Calculations on Sr₂Pt₃GaSi₄ (space group P4̄m2, #115) with r²SCAN yield an atomic volume of 18 Å³/atom.
Calculations on Na₃Pd₂O₄ (space group Cmcm, #63) with r²SCAN yield an atomic volume of 14 Å³/atom.